{"compound": "O6Pd3Sr", "space_group": "Cmmm", "system": "temperature: 300, mass of: Sr, mass: 300.0", "method": "Boltzmann equation in r2SCAN, with Sr's mass set to 300", "remark": "without scattering by electrons", "b-axis lattice thermal conductivity at room temperature (BTE, r2SCAN) with the atomic mass of one element changed [W m-1 K-1]": 25.63, "phonon thermal conductivity in the c direction at room temperature from the BTE with r2SCAN force constants and one element assigned a different mass [W m-1 K-1]": 36.15}